Simulation summary

La7Al [Fm-3m] | WC | density of states within about 0.2 eV of the Fermi level 1.363 states/eV per atom